Simulation summary

| Formula | Space group | System | Theory | Remark | Surface energy σ [J m⁻²] |
|---|---|---|---|---|---|
| Y3Pd4 | R-3 | (10-10) slab | r2SCAN meta-GGA | - | 1.23 |
| BaTa2O3(PO4)2 | R-3m | (11-20) slab, terminated by a half layer of O over BaTa2O5P2 | r2SCAN meta-GGA | - | 1.25 |
| Cs2MnCl6 | Fm-3m | (110) slab, slab thickness = 7.2 Å | r2SCAN meta-GGA | - | 0.13 |
| Mg4VO5 | I4/m | (110) slab, terminated by a half layer of VO over MgO | r2SCAN+U | - | 1.95 |
| BaSn3S4 | Pm | (001) slab | r2SCAN+rVV10 | - | 0.56 |
| Sc3NiSi3 | C2/m | (001) slab, terminated by ScSi over Sc | r2SCAN meta-GGA | - | 1.54 |
| RbBa2Pt8 | R3m | (0001) slab | r2SCAN meta-GGA | - | 0.81 |
| CdSe3I2 | P-3 | (11-20) slab | r2SCAN meta-GGA | perhaps lowered by a distortion | 0.08 |